At the r²SCAN level, orthorhombic Sc5La3 (space group Cmmm) shows a mean atoms-in-molecules (AIM) charge on La of 0.04 e and a mean atoms-in-molecules (AIM) charge on Sc of -0.03 e.
At the r2SCAN+rVV10 level, the Mössbauer hyperfine parameters of 119Sn in rhombohedral Sn3HgTl2Br8 (space group R3m) shows an isomer shift (IS) at the Sn site relative to CaSnO3 or SnO2 of 4.17 mm/s, a nuclear quadrupole splitting of Sn of 0.35 mm/s, a zz component of the Sn electric-field-gradient tensor in its principal axis system of -3.86 ×10²¹ V/m² and a η of the EFG at Sn of 0.78.
At the r²SCAN level, tetragonal Zr2ScSi (space group I-4m2) shows a volume of 20.0 A^3/atom.
According to r²SCAN, hexagonal Hg2Ho (space group P6/mmm) has an average atomic basin volume of holmium from Bader analysis of 17.8 Å3 and an average atomic basin volume of mercury from Bader analysis of 26.1 Å3.
At the r2SCAN+rVV10 with HSE06 band edges level, tetragonal titanium aluminide (101) deposited on cubic calcium selenide (100), coincidence cell 2 (remark: this method failed a lab check: a barrier's change between two metals on one substrate) shows an n-type Schottky barrier of 0.588 eV and a p-type Schottky barrier of 2.26 eV.
According to r2SCAN+U, Rb2CaNpO4 (space group P2/m) has an energy above the hull (EAH) of 0.0 meV/atom and a crystal density of 6.03 g/cc.
At the GGA-PBEsol level, the (101) surface of FeCo2Al3 (space group P4/mmm) (10.7 Å film) shows a net magnetic moment μ of 0.25 μ_B/atom.
At the r²SCAN level, Pb2Ti3O8 (space group C2/m) shows a modulus of rigidity (G) of 38 GPa and an elastic modulus (E) of 97 GPa.
According to GGA-PBEsol, orthorhombic Cu4PbCaO6 (space group Pmm2) (superlattice with a 1 + 1 repeat) has a polycrystalline shear wave velocity of 1.952 km/s and a Debye characteristic temperature from elastic data of 277.9 K.
At the r²SCAN level, trigonal GaSrGeH (space group P3m1) shows a ratio of bulk modulus to shear modulus of 1.22, a longitudinal acoustic velocity of 4.73 km/s, a transverse speed of sound of 2.96 km/s, an average acoustic velocity of 3.26 km/s, a T_Debye of 362 K and a minimal lattice thermal conductivity (k_min) of 0.83 W/(m·K).
At the r2SCAN+rVV10 level, orthorhombic C5H6Br2N2 (space group Cmce) shows a me* along b of 3.7 m₀, an electron m* (∥ a) of 9.7 m₀ and a conduction-band effective mass along c of 50 m₀.
At the r2SCAN+rVV10 level, monoclinic C6H15N3O7 (space group P21) shows a carbon 2p occupation number per atom of 2.6, an occupied C 2p band center relative to the valence band maximum of -4.66 eV, a hydrogen 1s occupation number per atom of 0.6, an occupied H 1s band center relative to the valence band maximum of -5.59 eV, an oxygen 2p occupation number per atom of 4.6 and an occupied O 2p band center relative to the valence band maximum of -2.88 eV.
At the HSE level, orthorhombic Bi3Y4As (space group Cmmm) shows a calculated band gap Eg of 0.00 eV.
According to r2SCAN with spin–orbit coupling, free holes in orthorhombic copper(III) oxide (space group Fdd2) (remark: The undoped crystal's own electrons and holes change the coefficient by 10 μV/K or more up to 10¹⁸ per cm³ at 300 K, up to 10²⁰ at 600 K and up to 10²¹ at 900 K, and the second set's often at heavier doping and lower temperature too. Those values, of which some even have their sign reversed, hang on the gap, and on giving electrons and holes the same relaxation time. r2SCAN usually makes a gap too narrow. HSE06 gives these bands a gap of 1.52 eV; The holes are so heavy that they may hop rather than move in bands, which the calculation assumes) has an absolute Seebeck coefficient S(T = 900 K) at doping level N = 1e+18 cm⁻³ of -236 uV/K, an absolute Seebeck coefficient S(T = 900 K) at doping level N = 1e+19 cm⁻³ of -235 uV/K, an absolute Seebeck coefficient S(T = 900 K) at doping level N = 1e+20 cm⁻³ of -215 uV/K and an absolute Seebeck coefficient S(T = 900 K) at doping level N = 1e+21 cm⁻³ of 137 uV/K.
At the HSE level, monoclinic Al5N2SbP2 (space group Cm) (remark: doubtful: it includes the strain energy of another functional's geometry) shows a ΔH_mix relative to Al5N2P3 (Imm2) and Al5N2Sb3 (Imm2) of 13.04 meV/atom.
According to HSE, monoclinic In2Cu2SiS6 (space group Cc) has a high-frequency dielectric constant of 6.35, a refractive index of 2.52, a birefringence magnitude of 0.072, an optical reflectivity at photon energies below Eg of 0.186 and an αe of 35.0 Å³ per formula unit.